Task: estimate the SCAN result for MgCdS₂ [P4̄m2].
Answer: unit cell volume 95.15 Å³, number of formula units Z 1 and volume per atom 23.79 Å³